Computed values

| crystal | symmetry | method | remark | result |
|---|---|---|---|---|
| In$_2$Po$_5$ | C2/m | HSE06+D3 | - | unit cell volume (14 atoms) 522.2 Å³ |
| cubic perovskite CsHgF$_3$ | Pm$\bar{3}$m | r2SCAN meta-GGA | - | unit cell volume 96.45 Å³; number of formula units Z 1; volume per atom 19.29 Å³ |
| KRuTeO$_6$ | P312 | SevenNet-0 (machine-learned potential) | not the ground state | unit cell volume (9 atoms) 145.3 Å³ |
| monoclinic Gd$_2$MoO$_6$ | - | r2SCANh | - | unit cell volume 948.2 Å³; number of atoms in the cell 72; volume per atom 13.17 Å³ |
| TaNbNi2Ga2 | P-4m2 | r2SCAN meta-GGA | - | unit cell volume 92.80 Å³; number of formula units Z 1; volume per atom 15.47 Å³ |
| PdSi29N40 | P1 | r2SCAN meta-GGA | - | unit cell volume (Z = 1) 735.7 Å³; volume per atom 10.51 Å³ |
| TiNbAlC | P$\bar{6}$m2 | GGA-PBEsol | - | unit cell volume (8 atoms) 111.3 Å³ |
| AuSn$_2$ | R$\bar{3}$m | GGA-PBEsol | - | unit cell volume (hexagonal axes) 222.2 Å³; number of atoms in the cell 9; volume per atom 24.68 Å³ |
| Nd$_2$Ti$_3$O$_9$ | C2/m | r2SCAN meta-GGA | - | unit cell volume 689.9 Å³; number of atoms in the cell 56 |
| CaB$_2$S$_4$ | Cccm | HSE06 hybrid DFT | - | unit cell volume (Z = 4) 505.3 Å³ |
| CaZnIn2 | I4/mcm | r2SCAN+rVV10 | - | unit cell volume 374.1 Å³; number of atoms in the cell 16 |
| K$_5$RbBr$_6$ | Cm | r2SCAN+D4 | - | unit cell volume (24 atoms) 878.6 Å³; volume per atom 36.61 Å³ |
| Eu$_2$RuH$_6$ | Fm$\bar{3}$m | r2SCAN meta-GGA | - | unit cell volume (36 atoms) 415.4 Å³ |
| K$_2$Ba$_2$OTe$_2$ | I4/mmm | HSE06 hybrid DFT | - | unit cell volume 477.3 Å³; number of atoms in the cell 14 |
| In$_6$N$_5$P | Cm | GFN1-xTB (tight binding) | - | unit cell volume 452.7 Å³; number of formula units Z 2; volume per atom 18.86 Å³ |
| In$_{12}$C$_2$PN$_3$ | P1 | r2SCAN meta-GGA | - | unit cell volume 331.1 Å³; number of atoms in the cell 18 |